{"compound": "Mn4Se3S2", "space_group": "C2/m", "method": "r²SCAN", "3d-projected local density of states at the Fermi level per eV per manganese atom": 0.24, "4p-projected local density of states at the Fermi level per eV per selenium atom": 0.40, "3p-projected local density of states at the Fermi level per eV per sulfur atom": 0.28}
{"compound": "Al2FeCr", "space_group": "Fm-3m", "method": "r²SCAN", "3d-projected local density of states at the Fermi level per eV per chromium atom": 0.24, "3d-projected local density of states at the Fermi level per eV per iron atom": 1.07, "3p-projected local density of states at the Fermi level per eV per aluminum atom": 0.15}
{"compound": "Mn9Nb2Zr", "space_group": "R-3m", "method": "r²SCAN", "4d-projected local density of states at the Fermi level per eV per zirconium atom": 0.69, "4d-projected local density of states at the Fermi level per eV per niobium atom": 0.81, "3d-projected local density of states at the Fermi level per eV per manganese atom": 0.44}
{"compound": "MnCuBaTe3", "space_group": "Cmcm", "method": "r2SCAN+rVV10", "5d-projected local density of states at the Fermi level per eV per barium atom": 0.15, "3d-projected local density of states at the Fermi level per eV per copper atom": 0.31, "3d-projected local density of states at the Fermi level per eV per manganese atom": 0.26, "5s-projected local density of states at the Fermi level per eV per tellurium atom": 0.011, "5p-projected local density of states at the Fermi level per eV per tellurium atom": 0.68}
{"compound": "La4RuZn", "space_group": "F-43m", "method": "r²SCAN", "5d-projected local density of states at the Fermi level per eV per lanthanum atom": 1.07, "4f-projected local density of states at the Fermi level per eV per lanthanum atom": 0.090, "4d-projected local density of states at the Fermi level per eV per ruthenium atom": 0.42, "3d-projected local density of states at the Fermi level per eV per zinc atom": 0.012}
{"compound": "Ga4AuRh", "space_group": "Imma", "method": "r²SCAN", "4d-projected local density of states at the Fermi level per eV per rhodium atom": 0.41, "5d-projected local density of states at the Fermi level per eV per gold atom": 0.075, "4s-projected local density of states at the Fermi level per eV per gallium atom": 0.058, "4p-projected local density of states at the Fermi level per eV per gallium atom": 0.31}
{"compound": "InZnCoLa2", "space_group": "P4/mmm", "method": "r²SCAN", "5d-projected local density of states at the Fermi level per eV per lanthanum atom": 0.50, "4f-projected local density of states at the Fermi level per eV per lanthanum atom": 0.092, "3d-projected local density of states at the Fermi level per eV per cobalt atom": 0.50, "3d-projected local density of states at the Fermi level per eV per zinc atom": 0.009, "5s-projected local density of states at the Fermi level per eV per indium atom": 0.024, "5p-projected local density of states at the Fermi level per eV per indium atom": 1.21}
{"compound": "TaZr5", "space_group": "Cm", "method": "r²SCAN", "4d-projected local density of states at the Fermi level per eV per zirconium atom": 0.81, "5d-projected local density of states at the Fermi level per eV per tantalum atom": 0.97}
{"compound": "Ba12MgZn5", "space_group": "Immm", "method": "r²SCAN", "5d-projected local density of states at the Fermi level per eV per barium atom": 0.75, "3d-projected local density of states at the Fermi level per eV per zinc atom": 0.004}
{"compound": "Pt8Cr2W", "space_group": "Immm", "method": "r²SCAN", "5d-projected local density of states at the Fermi level per eV per tungsten atom": 0.58, "3d-projected local density of states at the Fermi level per eV per chromium atom": 0.63, "5d-projected local density of states at the Fermi level per eV per platinum atom": 0.42}
{"compound": "Pt4TaZr", "space_group": "C2/m", "method": "r²SCAN", "4d-projected local density of states at the Fermi level per eV per zirconium atom": 0.31, "5d-projected local density of states at the Fermi level per eV per tantalum atom": 0.39, "5d-projected local density of states at the Fermi level per eV per platinum atom": 0.10}
{"compound": "Sn3CoZr5", "space_group": "P63/mcm", "method": "r²SCAN", "4d-projected local density of states at the Fermi level per eV per zirconium atom": 0.96, "3d-projected local density of states at the Fermi level per eV per cobalt atom": 0.82, "5s-projected local density of states at the Fermi level per eV per tin atom": 0.013, "5p-projected local density of states at the Fermi level per eV per tin atom": 0.15}